Formula & Symmetry & Method & Remark & Result \\
\hline
Mg3ZnS4 & P-1 & DFT (PBEsol) & doubtful: it relaxed to a cell whose proportions differ from the given one's by over 8% & conventional cell volume 135.9 Å³; number of formula units Z 1 \\
Ti$_2$WAl$_5$ & Pmm2, orthorhombic & DFT (PBEsol) & - & conventional cell volume 123.0 Å³; number of atoms in the cell 8; volume per atom 15.38 Å³ \\
Si$_5$C$_2$Ge$_3$ & Cm, monoclinic & PET-OMat-S (machine-learned potential) & - & conventional cell volume 326.4 Å³; number of atoms in the cell 20 \\
Al$_3$PSb$_2$ & P3m1, trigonal & DFT (PBEsol) & - & conventional cell volume 156.4 Å³; number of formula units Z 1; volume per atom 26.07 Å³ \\
WSnS$_2$Te$_2$ & Cm, monoclinic & r2SCAN+rVV10 & - & conventional cell volume 301.1 Å³; number of formula units Z 2 \\
Rb$_2$Al$_2$SO$_3$ & R-3m, rhombohedral & DFT (PBE) & - & conventional cell volume (hexagonal axes, Z = 3) 494.4 Å³ \\
Pt$_2$ZnSi$_2$ & C2/m, monoclinic & DFT (PBEsol) & - & conventional cell volume 158.8 Å³; number of formula units Z 2 \\
Sr$_2$Sb & I4/mmm, tetragonal & HSEsol & - & conventional cell volume (12 atoms) 437.5 Å³ \\
Ba$_4$MgZn$_3$Ge$_4$ & I-42m, tetragonal & HSEsol & - & conventional cell volume (24 atoms) 627.1 Å³ \\
Y$_2$Fe$_2$B$_2$C & C2/m, monoclinic & DFT (r2SCAN) & - & conventional cell volume 186.9 Å³; number of atoms in the cell 14 \\
TmYH$_2$Br$_4$ & P-6m2, hexagonal & r2SCAN+rVV10 & - & conventional cell volume (Z = 1) 172.6 Å³ \\
NbIr2Ru & Cmcm & MACE-MPA-0 (machine-learned potential) & - & conventional cell volume (Z = 4) 240.6 Å³ \\
Ti$_3$Ta$_2$Nb$_2$ & C2/m, monoclinic & DFT (r2SCAN) & - & conventional cell volume (Z = 2) 247.0 Å³ \\
Mg$_4$SnSe$_2$Te$_3$ & R3m, rhombohedral & DFT (r2SCAN) & - & conventional cell volume (hexagonal axes, 30 atoms) 756.8 Å³ \\
ZrAl$_2$Si & I-4m2, tetragonal & DFT (r2SCAN) & - & conventional cell volume 131.1 Å³; number of formula units Z 2 \\
AgI$_2$Cl & Cm, monoclinic & r2SCAN+rVV10 & - & conventional cell volume 254.2 Å³; number of atoms in the cell 8 \\
TaGe & P-6m2, hexagonal & r2SCAN+D3(BJ)-ATM & - & conventional cell volume (2 atoms) 33.28 Å³ \\
AgGaOS & P3m1 & DFT (PBEsol) & - & conventional cell volume (4 atoms) 65.04 Å³; volume per atom 16.26 Å³ \\
MgZnSSe & P3m1, trigonal & DFT (PBE) & - & conventional cell volume 93.70 Å³; number of formula units Z 1 \\
Cd$_4$SSe$_2$Te & P3m1, trigonal & DFT (LDA) & - & conventional cell volume (8 atoms) 219.7 Å³ \\
Zr$_2$TeI$_2$ & R-3m, rhombohedral & optB86b-vdW & - & conventional cell volume (hexagonal axes) 417.8 Å³; number of atoms in the cell 15 \\
lutetium tantalate & Pmn2$_1$, orthorhombic & SevenNet-l3i5 (machine-learned potential) & - & conventional cell volume 255.8 Å³; number of formula units Z 2; volume per atom 21.32 Å³ \\
GaB$_2$As$_3$ & P6$_3$mc, hexagonal & PET-OMat-S (machine-learned potential) & - & conventional cell volume (12 atoms) 202.4 Å³ \\
ZrCo$_2$Sb$_2$ & P-3m1, trigonal & DFT (r2SCAN) & - & conventional cell volume (5 atoms) 91.12 Å³ \\